Computed values

Crystal, Space group, Case, Method, Result
Al5Ge3, Cmcm, -, "a learned potential, harmonic, on a structure that the potential relaxed and DFT didn't", ratio of the lowest phonon gap's upper edge to its lower (1 if there is no gap) by a learned potential 1; zero-point energy by a learned potential 36.1 meV per atom; vibrational entropy at 298 K by a learned potential 241.6 J/(mol K)
TiTc2Ru2Si3 (titanium technetium ruthenium silicide), "I-42d, No. 122", -, "a learned potential, harmonic, on a structure that the potential relaxed and DFT didn't", ratio of the lowest phonon gap's upper edge to its lower (1 if there is no gap) by a learned potential 1; zero-point energy by a learned potential 44.1 meV per atom; vibrational entropy at 298 K by a learned potential 197.6 J/(mol K)
LaNbSe4 (lanthanum niobium selenide), "P2/c, No. 13", -, "PET-MAD, harmonic, on a structure that the potential relaxed and DFT didn't", ratio of the lowest phonon gap's upper edge to its lower (1 if there is no gap) by a learned potential 1.1; zero-point energy by a learned potential 26.3 meV per atom; vibrational entropy at 298 K by a learned potential 231.0 J/(mol K)
FeVSbO6, P42nm, -, "a learned potential, harmonic, on a structure that the potential relaxed and DFT didn't", ratio of the lowest phonon gap's upper edge to its lower (1 if there is no gap) by a learned potential 1; zero-point energy by a learned potential 75.3 meV per atom; vibrational entropy at 298 K by a learned potential 142.2 J/(mol K)
CuInO(AsO4), "Pnma, No. 62", -, "PET-OMat, harmonic, on a structure that the potential relaxed and DFT didn't", ratio of the lowest phonon gap's upper edge to its lower (1 if there is no gap) by a learned potential 1.03; zero-point energy by a learned potential 63.9 meV per atom; vibrational entropy at 298 K by a learned potential 180.0 J/(mol K)
Na9Li3Fe6P8O32, "R3, No. 146", -, "a learned potential, harmonic, on a structure that the potential relaxed and DFT didn't", ratio of the lowest phonon gap's upper edge to its lower (1 if there is no gap) by a learned potential 1.15; zero-point energy by a learned potential 80.6 meV per atom; vibrational entropy at 298 K by a learned potential 1137 J/(mol K)
LaAg2Cd9, I41/amd, element: La, "a learned potential, harmonic, on a structure that the potential relaxed and DFT didn't", ratio of the lowest phonon gap's upper edge to its lower (1 if there is no gap) by a learned potential 1; zero-point energy by a learned potential 18.3 meV per atom; vibrational entropy at 298 K by a learned potential 552 J/(mol K); mean frequency of La's vibrations by a learned potential 78 cm⁻¹; root-mean-square displacement of La along one axis at 298 K by a learned potential 0.103 Å
Hf2C, P-3m1, -, "a learned potential, harmonic, on a structure that the potential relaxed and DFT didn't", ratio of the lowest phonon gap's upper edge to its lower (1 if there is no gap) by a learned potential 1.04; zero-point energy by a learned potential 52.0 meV per atom; vibrational entropy at 298 K by a learned potential 80.7 J/(mol K)
Y3WN5, P21/m, -, "PET-MAD, harmonic, on a structure that the potential relaxed and DFT didn't", ratio of the lowest phonon gap's upper edge to its lower (1 if there is no gap) by a learned potential 1.02; zero-point energy by a learned potential 65.2 meV per atom; vibrational entropy at 298 K by a learned potential 182.7 J/(mol K)
CaY2Pd3Al3, Amm2, element: Al, "a learned potential, harmonic, on a structure that the potential relaxed and DFT didn't", ratio of the lowest phonon gap's upper edge to its lower (1 if there is no gap) by a learned potential 1; zero-point energy by a learned potential 29.4 meV per atom; vibrational entropy at 298 K by a learned potential 314.1 J/(mol K); mean frequency of Al's vibrations by a learned potential 220 cm⁻¹; root-mean-square displacement of Al along one axis at 298 K by a learned potential 0.104 Å
ScTi3Sb4 (scandium titanium antimonide), "P-3m1, No. 164", -, "PET-MAD, harmonic, on a structure that the potential relaxed and DFT didn't", ratio of the lowest phonon gap's upper edge to its lower (1 if there is no gap) by a learned potential 1.19; zero-point energy by a learned potential 28.9 meV per atom; vibrational entropy at 298 K by a learned potential 282.4 J/(mol K)
ScHf2N3 (scandium hafnium nitride), "P-3m1, No. 164", element: Hf, "a learned potential, harmonic, on a structure that the potential relaxed and DFT didn't", ratio of the lowest phonon gap's upper edge to its lower (1 if there is no gap) by a learned potential 1.05; zero-point energy by a learned potential 65.5 meV per atom; vibrational entropy at 298 K by a learned potential 114.0 J/(mol K); mean frequency of Hf's vibrations by a learned potential 149 cm⁻¹; root-mean-square displacement of Hf along one axis at 298 K by a learned potential 0.048 Å
Sc3Al5O12 (scandium aluminum oxide), "Ia-3d, No. 230", -, "a learned potential, harmonic, on a structure that the potential relaxed and DFT didn't", ratio of the lowest phonon gap's upper edge to its lower (1 if there is no gap) by a learned potential 1.07; zero-point energy by a learned potential 85.8 meV per atom; vibrational entropy at 298 K by a learned potential 264 J/(mol K)
Hf2GeN4, "Pmma, No. 51", -, "PET-MAD, harmonic, on a structure that the potential relaxed and DFT didn't", ratio of the lowest phonon gap's upper edge to its lower (1 if there is no gap) by a learned potential 1; zero-point energy by a learned potential 73.4 meV per atom; vibrational entropy at 298 K by a learned potential 128.1 J/(mol K)
SrBON, "R-3c, No. 167", -, "a learned potential, harmonic, on a structure that the potential relaxed and DFT didn't", ratio of the lowest phonon gap's upper edge to its lower (1 if there is no gap) by a learned potential 1.05; zero-point energy by a learned potential 97.0 meV per atom; vibrational entropy at 298 K by a learned potential 68.8 J/(mol K)
Ag15CuNbP15N32, "I-4, No. 82", element: Cu, "a learned potential, harmonic, on a structure that the potential relaxed and DFT didn't", ratio of the lowest phonon gap's upper edge to its lower (1 if there is no gap) by a learned potential 1.13; zero-point energy by a learned potential 88.5 meV per atom; vibrational entropy at 298 K by a learned potential 1165 J/(mol K); mean frequency of Cu's vibrations by a learned potential 113 cm⁻¹; root-mean-square displacement of Cu along one axis at 298 K by a learned potential 0.103 Å